DFT results

V5Ge3 in I4/mcm was studied in r2SCAN+rVV10, where its cell volume V (32 atoms) equals 438.4 Å³.
Within MACE-MPA-0 (machine-learned potential), NiAs-type SnIr in P63/mmc is found to have a cell volume V of 79.81 Å³ and a number of formula units Z of 2.
Within r2SCAN+rVV10, Pd33Se4 in Amm2 is found to have a cell volume V of 1194 Å³ and a number of formula units Z of 2.
Within LDA, SnCuLiMgSTe3 in P1 is found to have a cell volume V of 216.5 Å³ and a number of atoms in the cell of 8.
Ga2Pb2S5 in P-3m1 was studied in rev-vdW-DF2, where its cell volume V equals 196.7 Å³ and its number of formula units Z equals 1.
YBa in Pmmn was studied in PBEsol, where its cell volume V (4 atoms) equals 155.7 Å³.
Within r²SCAN, In5Pd8Ni in Amm2 is found to have a cell volume V of 459.5 Å³ and a number of formula units Z of 2.
Within PBEsol, ordered Ba0.5Ca0.5F2 in I41/amd is found to have a cell volume V (24 atoms) of 388.1 Å³.
Within r²SCAN, CrPtO2 in C2/m is found to have a cell volume V (Z = 2) of 89.25 Å³.
Ba4Ge3S9Cl2 in P63 was studied in r2SCAN-L, where its cell volume V equals 1021 Å³ and its number of formula units Z equals 2.
Ca2NaIO6 in R-3 was studied in r²SCAN, where its cell volume V (hexagonal axes, 30 atoms) equals 385.2 Å³.
NiYbBC in P4/nmm was studied in r²SCAN, where its cell volume V (8 atoms) equals 93.36 Å³.